{"compound": "Ba3Al4", "space_group": "Immm", "method": "r²SCAN", "electrons per atom (filled shells, Ba 5p)": 6.0, "band centre from the Fermi level (filled shells, Ba 5p) [eV]": -13.93, "electrons per atom (filled shells, Al 3p)": 2.7, "band centre from the Fermi level (filled shells, Al 3p) [eV]": -1.44}
{"compound": "La6Sn2AsTe3", "space_group": "C2/m", "method": "r2SCAN+rVV10", "electrons per atom (filled shells, La 5d)": 2.0, "electrons per atom (filled shells, La 4f)": 0.1, "band centre from the Fermi level (filled shells, La 4f) [eV]": -1.82, "electrons per atom (filled shells, Sn 5s)": 1.3, "band centre from the Fermi level (filled shells, Sn 5s) [eV]": -6.72, "electrons per atom (filled shells, Sn 5p)": 3.0}
{"compound": "Ba2LuUO6", "space_group": "Fm-3m", "method": "r2SCAN+U", "electrons per atom (filled shells, Ba 5p)": 5.9, "band centre from the valence band top (filled shells, Ba 5p) [eV]": -12.55, "electrons per atom (filled shells, Lu 5d)": 1.2, "band centre from the valence band top (filled shells, Lu 5d) [eV]": -3.61, "electrons per atom (filled shells, Lu 4f)": 14, "band centre from the valence band top (filled shells, Lu 4f) [eV]": -2.52}
{"compound": "Y3Pt2Ge3", "space_group": "Cmcm", "method": "r²SCAN", "electrons per atom (filled shells, Ge 4p)": 3.1, "band centre from the Fermi level (filled shells, Ge 4p) [eV]": -3.16}
{"compound": "Ca2Ir3Al9", "space_group": "C2/c", "method": "r²SCAN", "electrons per atom (filled shells, Ir 5d)": 8.3, "band centre from the Fermi level (filled shells, Ir 5d) [eV]": -3.16, "electrons per atom (filled shells, Al 3p)": 2.3, "band centre from the Fermi level (filled shells, Al 3p) [eV]": -3.45}
{"compound": "C7H7Cl2CuN7", "space_group": "P-1", "method": "r2SCAN+rVV10", "electrons per atom (filled shells, Cu 3d)": 9.3, "band centre from the valence band top (filled shells, Cu 3d) [eV]": -2.34, "electrons per atom (filled shells, C 2p)": 2.8, "band centre from the valence band top (filled shells, C 2p) [eV]": -5.54, "electrons per atom (filled shells, N 2p)": 3.1, "band centre from the valence band top (filled shells, N 2p) [eV]": -5.73}
{"compound": "CrTiO4(SO4)", "space_group": "P1", "method": "r²SCAN", "electrons per atom (filled shells, Cr 3d)": 3.8, "band centre from the valence band top (filled shells, Cr 3d) [eV]": -4.04, "electrons per atom (filled shells, Ti 3d)": 1.9, "band centre from the valence band top (filled shells, Ti 3d) [eV]": -3.71, "electrons per atom (filled shells, S 3p)": 1.2, "band centre from the valence band top (filled shells, S 3p) [eV]": -6.06}
{"compound": "KNpSnBr6", "space_group": "P-31c", "method": "r2SCAN+U", "electrons per atom (filled shells, K 3p)": 6.0, "band centre from the valence band top (filled shells, K 3p) [eV]": -13.24, "electrons per atom (filled shells, Np 6d)": 1.7, "electrons per atom (filled shells, Np 5f)": 4.2, "band centre from the valence band top (filled shells, Np 5f) [eV]": -0.32, "electrons per atom (filled shells, Sn 5s)": 2.0}